r²SCAN run on ZrCu2TeSeS in No. 12 finished: b-axis electron effective mass = 0.28 m0, effective mass mn* for electrons 23° away from [101] = 1.1 m0, effective mass mn* for electrons 28° away from [10−1] = 1.8 m0